| Compound | Space group | Case | Theory | Result | measured |
|---|---|---|---|---|---|
| cubic ZrN | - | -1% equibiaxial strain in (001) | PBEsol | lowest optical phonon frequency at Γ (imaginary shown as negative) 490.2 cm⁻¹; phonon contribution to the basal-plane electrical resistivity at 300 K 10.06 μΩ·cm; 300 K lattice-scattering resistivity along c 11.64 μΩ·cm; electron-phonon coupling strength λ 0.671; electron mean free path at 300 K 6.421 nm | unstrained ZrN (Fm-3m): resistivity = 21.1 μΩ cm (298 K), electron–phonon coupling constant = 0.67; unstrained ZrN (fcc, Fm-3m): resistivity = 21 μΩ cm |
| GaAs | - | [110]–[001] shear strain: +1.5% | PBEsol | lowest optical phonon frequency at Γ (imaginary shown as negative) 265.7 cm⁻¹; directionally averaged lattice thermal conductivity κ_L at 300 K 35.99 W/m-K; lattice thermal conductivity (κ_xx + κ_yy + κ_zz)/3 at 300 K with one isotope per element 36.73 W/m-K | unstrained GaAs (F-43m): thermal conductivity = 0.455 W/(cm K) (300 K, lattice part) |
| MoB | Cmcm | using the NbB cell parameters | PET-OMAD-S (machine-learned potential) | lowest optical phonon frequency at Γ (imaginary shown as negative) 177.2 cm⁻¹ | - |
| half-Heusler BiNiSc | - | - | PBEsol | lowest optical phonon frequency at Γ (imaginary shown as negative) 180.7 cm⁻¹; directionally averaged lattice thermal conductivity κ_L at 300 K 11.35 W/m-K; lattice thermal conductivity (κ_xx + κ_yy + κ_zz)/3 at 300 K with one isotope per element 11.46 W/m-K | - |
| Pb₂Pd₂Yb | I4/mmm | - | PBEsol | lowest optical phonon frequency at Γ (imaginary shown as negative) -60.71 cm⁻¹ | - |
| Al₅RuW₂ | P4/mmm | - | PBEsol | lowest optical phonon frequency at Γ (imaginary shown as negative) 55.49 cm⁻¹ | - |
| Ag₂Sc | I4/mmm | - | PET-OMat-S (machine-learned potential) | lowest optical phonon frequency at Γ (imaginary shown as negative) 118.6 cm⁻¹ | - |
| TaVB₂ | P6̄m2 | - | MACE-MPA-0 (machine-learned potential) | lowest optical phonon frequency at Γ (imaginary shown as negative) 156.5 cm⁻¹ | - |
| TiSiO4 | I-4m2 | - | PBEsol | lowest optical phonon frequency at Γ (imaginary shown as negative) 17.66 cm⁻¹ | - |
| Nb₂W₃ | R3̄m | - | r2SCAN | lowest optical phonon frequency at Γ (imaginary shown as negative) 154.3 cm⁻¹ | - |
| MoVTaC₂ | R3m | - | PET-OMat-S (machine-learned potential) | lowest optical phonon frequency at Γ (imaginary shown as negative) 100.5 cm⁻¹ | - |
| LiMgN | F-43m | - | PBEsol | lowest optical phonon frequency at Γ (imaginary shown as negative) 445.9 cm⁻¹; ε_∞ (isotropic average) 5.014; directionally averaged lattice thermal conductivity κ_L at 300 K 20.43 W/m-K; lattice thermal conductivity (κ_xx + κ_yy + κ_zz)/3 at 300 K with one isotope per element 21.20 W/m-K; polarization-averaged long-wavelength refractive index 2.239; n_e − n_o 0.000 | - |
| delafossite AlCuO₂ | R3̄m | (0001) biaxial strain, ε_∥ = +1%, ε_⊥ = 0 | rigid-ion Morse (force field) | lowest optical phonon frequency at Γ (imaginary shown as negative) -77.67 cm⁻¹ | - |
| AlIn₂As₂Sb | I4̄m2 | - | PBEsol | lowest optical phonon frequency at Γ (imaginary shown as negative) 38.70 cm⁻¹ | - |
| Si2GeSn | Pm | +1.5% biaxial strain in the (010) plane | PBE | lowest optical phonon frequency at Γ (imaginary shown as negative) 46.11 cm⁻¹ | - |
| Ta2WRu | P4/mmm | - | r2SCAN | lowest optical phonon frequency at Γ (imaginary shown as negative) 99.76 cm⁻¹; phonon contribution to the basal-plane electrical resistivity at 300 K 11.14 μΩ·cm; 300 K lattice-scattering resistivity along c 12.27 μΩ·cm; electron-phonon coupling strength λ 0.196; electron mean free path at 300 K 20.51 nm | - |
| α-Al₂ZnS₄ | - | - | PBEsol | lowest optical phonon frequency at Γ (imaginary shown as negative) 121.5 cm⁻¹; directionally averaged lattice thermal conductivity κ_L at 300 K 12.16 W/m-K; lattice thermal conductivity (κ_xx + κ_yy + κ_zz)/3 at 300 K with one isotope per element 12.34 W/m-K | - |
| HfTiCN | P3m1 | - | SevenNet-l3i5 (machine-learned potential) | lowest optical phonon frequency at Γ (imaginary shown as negative) 186.6 cm⁻¹ | - |
| AgTi | P4/nmm | - | PBEsol | lowest optical phonon frequency at Γ (imaginary shown as negative) 142.9 cm⁻¹ | - |
| ZrNCl | R3̄m | at 4.5 gigapascals | PBE+D3(BJ) | lowest optical phonon frequency at Γ (imaginary shown as negative) 133.9 cm⁻¹; directionally averaged lattice thermal conductivity κ_L at 300 K 14.78 W/m-K; κ_ph(300 K) perpendicular to the c axis 20.03 W/m-K; c-axis phonon thermal conductivity κ_ph at T = 300 K 4.263 W/m-K; lattice thermal conductivity (κ_xx + κ_yy + κ_zz)/3 at 300 K with one isotope per element 15.81 W/m-K | - |
| AlCuTi₂ | P4/mmm | - | MACE-MPA-0 (machine-learned potential) | lowest optical phonon frequency at Γ (imaginary shown as negative) 151.5 cm⁻¹ | - |
| hexagonal Na₃P | P6₃/mmc | -2% equibiaxial strain in (0001) | PBEsol | lowest optical phonon frequency at Γ (imaginary shown as negative) 83.67 cm⁻¹ | - |
| GaAuSc | P6₃mc | - | PBEsol | lowest optical phonon frequency at Γ (imaginary shown as negative) 56.45 cm⁻¹ | - |
| Hf2Pd | I4/mmm | +1% biaxial strain in the (001) plane | revPBE | lowest optical phonon frequency at Γ (imaginary shown as negative) 106.8 cm⁻¹ | - |